tetragonal MnNi5Ge [P4/mmm, tetragonal] / r²SCAN / unscreened Drude plasma energy: 4.81 eV / smallest eigenvalue of the unscreened plasma frequency tensor: 4.68 eV / lowest bulk plasmon energy: 12.72 eV / −Re(ε)/Im(ε) at a wavelength of 633 nm: 0.09 / solar absorptivity of the opaque material: 37 % / luminous transmittance of a 10 nm thick film: 17 %
NiInSn [F-43m] / r²SCAN / unscreened Drude plasma energy: 6.94 eV / lowest bulk plasmon energy: 13.56 eV / solar absorptivity of the opaque material: 36 % / luminous transmittance of a 10 nm thick film: 13 % / ⟨ε2^inter⟩ (800–2500 nm): 12
Ca2Rh4GaAs3 [P-4m2] / r²SCAN / unscreened Drude plasma energy: 3.59 eV / smallest eigenvalue of the unscreened plasma frequency tensor: 2.84 eV / lowest bulk plasmon energy: 15.68 eV / −Re(ε)/Im(ε) at a wavelength of 633 nm: 0.38 / solar absorptivity of the opaque material: 41 % / luminous transmittance of a 10 nm thick film: 34 %
trigonal Hf4InAlC2 [P-3m1, trigonal] / r²SCAN / unscreened Drude plasma energy: 4.16 eV / smallest eigenvalue of the unscreened plasma frequency tensor: 1.92 eV / lowest bulk plasmon energy: 15.88 eV / solar absorptivity of the opaque material: 49 % / luminous transmittance of a 10 nm thick film: 30 % / bandwidth of hyperbolic dispersion: 0.00 eV
orthorhombic Th5AsS4 [Immm, orthorhombic] / r²SCAN / unscreened Drude plasma energy: 5.06 eV / smallest eigenvalue of the unscreened plasma frequency tensor: 4.98 eV / lowest bulk plasmon energy: 13.37 eV / −Re(ε)/Im(ε) at a wavelength of 633 nm: 1.7 / solar absorptivity of the opaque material: 32 % / luminous transmittance of a 10 nm thick film: 62 %
Ti6Ni7Al16 [Fm-3m] / r²SCAN / unscreened Drude plasma energy: 2.47 eV / lowest bulk plasmon energy: 17.54 eV / solar absorptivity of the opaque material: 44 % / luminous transmittance of a 10 nm thick film: 20 % / ⟨ε2^inter⟩ (800–2500 nm): 34
Sr2NiPt3Al4 [P-4m2] / r²SCAN / unscreened Drude plasma energy: 4.62 eV / smallest eigenvalue of the unscreened plasma frequency tensor: 3.49 eV / lowest bulk plasmon energy: 13.71 eV / −Re(ε)/Im(ε) at a wavelength of 633 nm: 0.58 / solar absorptivity of the opaque material: 32 % / luminous transmittance of a 10 nm thick film: 31 %
rhombohedral Ba3Mg2Ag7 [R-3m, rhombohedral] / r²SCAN / unscreened Drude plasma energy: 3.39 eV / lowest bulk plasmon energy: 7.96 eV / −Re(ε)/Im(ε) at a wavelength of 633 nm: 1.0 / solar absorptivity of the opaque material: 30 % / luminous transmittance of a 10 nm thick film: 36 % / bandwidth of hyperbolic dispersion: 0.00 eV